First-principles data

r2SCAN+rVV10 gives InSb$_3$Se$_4$Te$_2$ [R3m] a volume of the unit cell (hexagonal axes, Z = 3) of 854.0 Å³.